DFT results

| compound | symmetry | method | remark | highest-frequency Γ mode without LO–TO splitting [cm^-1] |
|---|---|---|---|---|
| CeB2C | #166 | r²SCAN | without LO-TO splitting | 1356 |